Simulation summary

Formula  Space group  Theory  Remark  Excess enthalpy over a mechanical mixture of P312 RbHgBiBr6 and P312 RbHgBiCl6 [meV per atom]
RbHgBiBr3Cl3  P1  r2SCANh  doubtful: it includes the strain energy of another functional's geometry  -4.288